DFT results

[r2SCAN+rVV10] Pb2CuO3 [Ibam]: unit cell volume = 426.5 Å³, number of atoms in the cell = 24